Computed values

- Ca5Au2Ga2 (No. 64): r²SCAN absorption cross section per particle volume (C_abs/V) for a small sphere immersed in water, 400 to 700 nm 38 μm²/μm³, absorption cross section per particle volume (C_abs/V) for a small sphere immersed in water, 700 to 1350 nm 7.3 μm²/μm³
- Mg2PdSn2 (C2/m): r²SCAN absorption cross section per particle volume (C_abs/V) for a small sphere immersed in water, 400 to 700 nm 14 μm²/μm³, absorption cross section per particle volume (C_abs/V) for a small sphere immersed in water, 700 to 1350 nm 5.6 μm²/μm³
- Nb3WMo2 (Imma): r²SCAN absorption cross section per particle volume (C_abs/V) for a small sphere immersed in water, 400 to 700 nm 12 μm²/μm³, absorption cross section per particle volume (C_abs/V) for a small sphere immersed in water, 700 to 1350 nm 3.8 μm²/μm³
- AuZn8Ga2 (No. 12): r²SCAN absorption cross section per particle volume (C_abs/V) for a small sphere immersed in water, 400 to 700 nm 6.8 μm²/μm³, absorption cross section per particle volume (C_abs/V) for a small sphere immersed in water, 700 to 1350 nm 2.0 μm²/μm³
- La12YAl3 (P4/mmm): r²SCAN absorption cross section per particle volume (C_abs/V) for a small sphere immersed in water, 400 to 700 nm 15 μm²/μm³, absorption cross section per particle volume (C_abs/V) for a small sphere immersed in water, 700 to 1350 nm 3.5 μm²/μm³
- Y2Cu2P3 (No. 12): r²SCAN absorption cross section per particle volume (C_abs/V) for a small sphere immersed in water, 400 to 700 nm 12 μm²/μm³, absorption cross section per particle volume (C_abs/V) for a small sphere immersed in water, 700 to 1350 nm 3.6 μm²/μm³
- Sr3Pd4Zn2 (C2/m): r²SCAN absorption cross section per particle volume (C_abs/V) for a small sphere immersed in water, 400 to 700 nm 25 μm²/μm³, absorption cross section per particle volume (C_abs/V) for a small sphere immersed in water, 700 to 1350 nm 7.8 μm²/μm³
- Mn6CoRh (No. 123): r²SCAN absorption cross section per particle volume (C_abs/V) for a small sphere immersed in water, 400 to 700 nm 12 μm²/μm³, absorption cross section per particle volume (C_abs/V) for a small sphere immersed in water, 700 to 1350 nm 2.6 μm²/μm³